LiNbO3-type PbZnO3 was studied in HSE06 + SOC, where its intrinsic S at 900 K equals -568 μV K⁻¹. Within r2SCAN + SOC, wurtzite ZnTe [P63mc] is found to have an intrinsic S at 900 K of -547 μV K⁻¹. Within r2SCAN + SOC, Y2SnSe4 [C2/m] (remark: The undoped crystal's own electrons and holes change the coefficient by 10 μV/K or more up to 10¹⁸ per cm³ at 900 K, and the second set's often at heavier doping and lower temperature too. Those values hang on the gap, and on giving electrons and holes the same relaxation time. r2SCAN usually makes a gap too narrow. HSE06 gives these bands a gap of 1.20 eV) is found to have an undoped Seebeck coefficient along the best-conducting direction at 600 K of -67 μV K⁻¹, an undoped Seebeck coefficient along the best-conducting direction at 900 K of -75 μV K⁻¹, an intrinsic Seebeck coefficient along the second most conductive axis at 600 K of -230 μV K⁻¹, an intrinsic Seebeck coefficient along the second most conductive axis at 900 K of -133 μV K⁻¹, an intrinsic S at T = 600 K along the principal axis with the smallest σ of -140 μV K⁻¹ and an intrinsic S at T = 900 K along the principal axis with the smallest σ of -137 μV K⁻¹. Ba2TiSe3S [Immm] was studied in r2SCAN + SOC (remark: The undoped crystal's own electrons and holes change the coefficient by 10 μV/K or more up to 10²⁰ per cm³ at 300 K, up to 10²⁰ at 600 K and up to 10²¹ at 900 K, and the second set's often at heavier doping and lower temperature too. Those values, of which some even have their sign reversed, hang on the gap, and on giving electrons and holes the same relaxation time. r2SCAN usually makes a gap too narrow. HSE06 gives these bands a gap of 0.36 eV), where its intrinsic a-axis thermopower at 300 K equals -89 μV K⁻¹, its intrinsic a-axis thermopower at 600 K equals -65 μV K⁻¹, its intrinsic a-axis thermopower at 900 K equals -55 μV K⁻¹, its intrinsic b-axis thermopower at 300 K equals -43 μV K⁻¹, its intrinsic b-axis thermopower at 600 K equals -30 μV K⁻¹ and its intrinsic b-axis thermopower at 900 K equals -28 μV K⁻¹.